With r²SCAN, we obtain for GaPt3Pd (Cmcm, orthorhombic) a DOS at the Fermi level of 0.71 per eV per atom.